crystal; space group; system; functional; E_f (5 nm NP, from slabs relaxed by MLIP, not DFT) [eV per atom]
rock salt ScSb; -; -; BEEF-vdW, with faces that a learned potential relaxed and DFT didn't; -0.724
FeCsF4; P4/mmm, No. 123; -; r2SCAN, with faces that a learned potential relaxed and DFT didn't; -2.776
Y3S2F5; R-3m; -; r2SCAN, with faces that a learned potential relaxed and DFT didn't; -3.643
Ni2Y2Br; P63/mmc, No. 194; -; PBEsol, with faces that a learned potential relaxed and DFT didn't; -0.651
EuF3; Cmcm, No. 63; -; r2SCAN, with faces that a learned potential relaxed and DFT didn't; -3.902
LaLi3As2; P-3m1, No. 164; face: (0 0 1); r2SCAN, with faces that a learned potential relaxed and DFT didn't; -1.056
PtPbS3; Pnma, No. 62; -; r2SCAN, with faces that a learned potential relaxed and DFT didn't; -0.389
SnZr2PdTe2; P-4m2, No. 115; -; r2SCAN, with faces that a learned potential relaxed and DFT didn't; -0.614